* Cu$_{2}$SnS$_{3}$ (No. 43): r2SCAN field gradient Vzz (Sn) -11.3 ×10²¹ V/m², field gradient's asymmetry (Sn) 0.64
* Ba2PdPt2 (Immm): r2SCAN field gradient Vzz (Ba) -10.4 ×10²¹ V/m², field gradient's asymmetry (Ba) 0.76, quadrupole coupling size (Ba) 59.4 MHz, highest NQR line (Ba) 32.5 MHz, field gradient Vzz (Pd) 9.74 ×10²¹ V/m², field gradient's asymmetry (Pd) 0.90
* Fr$_{2}$LiH$_{3}$ (No. 63): r2SCAN+rVV10 field gradient Vzz (Fr) 13.8 ×10²¹ V/m², field gradient's asymmetry (Fr) 0.27, field gradient Vzz (Li) -0.123 ×10²¹ V/m², field gradient's asymmetry (Li) 0.57, quadrupole coupling size (Li) 0.119 MHz, highest NQR line (Li) 0.062 MHz
* MgGe$_{2}$Te$_{3}$ (No. 71): r2SCAN+rVV10 field gradient Vzz (Mg) 0.04 ×10²¹ V/m², field gradient's asymmetry (Mg) 0.85, quadrupole coupling size (Mg) 0.193 MHz, highest NQR line (Mg) 0.052 MHz, field gradient Vzz (Ge) -1.98 ×10²¹ V/m², field gradient's asymmetry (Ge) 0.24
* Mg$_{2}$P$_{2}$Se$_{6}$ (No. 12): r2SCAN+rVV10 field gradient Vzz (Mg) -0.21 ×10²¹ V/m², field gradient's asymmetry (Mg) 0.13, quadrupole coupling size (Mg) 1.03 MHz, highest NQR line (Mg) 0.307 MHz, field gradient Vzz (P) -0.057 ×10²¹ V/m², field gradient's asymmetry (P) 0.65
* Cs4H2IBr (P2/m): r2SCAN+rVV10 field gradient Vzz (I) 3.74 ×10²¹ V/m², field gradient's asymmetry (I) 0.30, quadrupole coupling size (I) 62.2 MHz, highest NQR line (I) 18.3 MHz, field gradient Vzz (Br) 2.59 ×10²¹ V/m², field gradient's asymmetry (Br) 0.24
* Re$_{2}$Al (No. 139): r2SCAN field gradient Vzz (Re) 5.29 ×10²¹ V/m², field gradient's asymmetry (Re) 0.00, quadrupole coupling size (Re) 248 MHz, highest NQR line (Re) 74.5 MHz, field gradient Vzz (Al) -0.26 ×10²¹ V/m², field gradient's asymmetry (Al) 0.00
* Rh2Al8Ge (C2/m): r2SCAN field gradient Vzz (Rh) -2.87 ×10²¹ V/m², field gradient's asymmetry (Rh) 0.44, field gradient Vzz (Ge) -5.98 ×10²¹ V/m², field gradient's asymmetry (Ge) 0.92, quadrupole coupling size (Ge) 28.4 MHz, highest NQR line (Ge) 4.39 MHz
* LaMgNi$_{2}$Zn$_{2}$ (No. 164): r2SCAN field gradient Vzz (La) -6.89 ×10²¹ V/m², field gradient's asymmetry (La) 0.00, quadrupole coupling size (La) 34.3 MHz, highest NQR line (La) 7.36 MHz, field gradient Vzz (Mg) 1.01 ×10²¹ V/m², field gradient's asymmetry (Mg) 0.00
* C$_{4}$H$_{14}$Al$_{2}$N$_{2}$O$_{10}$P$_{2}$ (No. 14): r2SCAN+rVV10 field gradient Vzz (N) -3.51 ×10²¹ V/m², field gradient's asymmetry (N) 0.96, quadrupole coupling size (N) 1.73 MHz, highest NQR line (N) 1.71 MHz, field gradient Vzz (Al) 1.53 ×10²¹ V/m², field gradient's asymmetry (Al) 0.37
* C$_{19}$H$_{13}$NO (No. 2): r2SCAN+rVV10 field gradient Vzz (O) -15.8 ×10²¹ V/m², field gradient's asymmetry (O) 0.12, quadrupole coupling size (O) 9.76 MHz, highest NQR line (O) 2.92 MHz, field gradient Vzz (N) -8.49 ×10²¹ V/m², field gradient's asymmetry (N) 0.03
* Sm3Mn4Sn4 (Immm): r2SCAN field gradient Vzz (Mn) -2.92 ×10²¹ V/m², field gradient's asymmetry (Mn) 0.30, quadrupole coupling size (Mn) 23.3 MHz, highest NQR line (Mn) 6.87 MHz
* Ta$_{3}$SeI$_{4}$Br$_{3}$ (No. 156): r2SCAN+rVV10 field gradient Vzz (Br) -14.5 ×10²¹ V/m², field gradient's asymmetry (Br) 0.58, quadrupole coupling size (Br) 108 MHz, highest NQR line (Br) 57.0 MHz
* C$_{15}$H$_{6}$CuN$_{7}$S (No. 31): r2SCAN+rVV10 field gradient Vzz (Cu) 3.65 ×10²¹ V/m², field gradient's asymmetry (Cu) 0.60, quadrupole coupling size (Cu) 19.4 MHz, highest NQR line (Cu) 10.3 MHz, field gradient Vzz (S) 21.6 ×10²¹ V/m², field gradient's asymmetry (S) 0.22
* Sc3AlB4 (Pmmm): r2SCAN field gradient Vzz (Al) -0.21 ×10²¹ V/m², field gradient's asymmetry (Al) 0.70, quadrupole coupling size (Al) 0.753 MHz, highest NQR line (Al) 0.209 MHz
* La$_{2}$CoSi$_{2}$ (No. 12): r2SCAN field gradient Vzz (Co) 7.38 ×10²¹ V/m², field gradient's asymmetry (Co) 0.36, quadrupole coupling size (Co) 74.9 MHz, highest NQR line (Co) 15.8 MHz
* Nb$_{4}$CuGaC$_{2}$ (No. 187): r2SCAN field gradient Vzz (Cu) -5.88 ×10²¹ V/m², field gradient's asymmetry (Cu) 0.00, quadrupole coupling size (Cu) 31.3 MHz, highest NQR line (Cu) 15.7 MHz, field gradient Vzz (Ga) -14.2 ×10²¹ V/m², field gradient's asymmetry (Ga) 0.00
* SrPdAuGa$_{2}$ (No. 129): r2SCAN field gradient Vzz (Sr) 1.22 ×10²¹ V/m², field gradient's asymmetry (Sr) 0.00, quadrupole coupling size (Sr) 9.02 MHz, highest NQR line (Sr) 1.50 MHz, field gradient Vzz (Pd) -1.41 ×10²¹ V/m², field gradient's asymmetry (Pd) 0.00
* K$_{2}$PuCl$_{4}$F$_{2}$ (No. 2): r2SCAN+U field gradient Vzz (K) 1.05 ×10²¹ V/m², field gradient's asymmetry (K) 0.88, quadrupole coupling size (K) 1.53 MHz, highest NQR line (K) 0.856 MHz, field gradient Vzz (F) 4.92 ×10²¹ V/m², field gradient's asymmetry (F) 0.31
* Nb$_{3}$Mn$_{8}$Fe (No. 156): r2SCAN field gradient Vzz (Fe) -1.72 ×10²¹ V/m², field gradient's asymmetry (Fe) 0.46
* Sr$_{2}$CuF$_{6}$ (No. 64): r2SCAN field gradient Vzz (Sr) 1.35 ×10²¹ V/m², field gradient's asymmetry (Sr) 0.93, quadrupole coupling size (Sr) 9.97 MHz, highest NQR line (Sr) 1.54 MHz, field gradient Vzz (Cu) -12.4 ×10²¹ V/m², field gradient's asymmetry (Cu) 0.03
* Sr$_{4}$Au (No. 221): r2SCAN field gradient Vzz (Au) 0.00 ×10²¹ V/m²
* RbTlIn$_{2}$Br$_{4}$ (No. 10): r2SCAN+rVV10 field gradient Vzz (Rb) 0.34 ×10²¹ V/m², field gradient's asymmetry (Rb) 0.95, quadrupole coupling size (Rb) 1.10 MHz, highest NQR line (Rb) 0.630 MHz, field gradient Vzz (Tl) -0.58 ×10²¹ V/m², field gradient's asymmetry (Tl) 0.47
* K$_{2}$BaNb$_{2}$O$_{7}$ (No. 139): r2SCAN field gradient Vzz (K) -0.35 ×10²¹ V/m², field gradient's asymmetry (K) 0.00, quadrupole coupling size (K) 0.505 MHz, highest NQR line (K) 0.253 MHz, field gradient Vzz (Ba) 2.94 ×10²¹ V/m², field gradient's asymmetry (Ba) 0.00